First-principles data

When EuGaGe (P6_3/mmc, #194) is calculated with r2SCAN, the E above hull is 0.0 meV per atom, the cohesive energy of the solid is 3.67 eV per atom, the Fermi-level density of states is 0.53 per eV per atom, the bare electronic specific heat coefficient γ is 3.75 mJ/(mol K²) and the density ρ is 7.04 g/cm3.